First-principles data

## trirutile CrTa2O6 (P42/mnm, No. 136)
r²SCAN results
cohesive energy Ec including the spin-orbit interaction: 6.79 eV atom⁻¹

## Hf2IrN2 (I4/mmm, No. 139)
r²SCAN results
cohesive energy Ec including the spin-orbit interaction: 7.16 eV atom⁻¹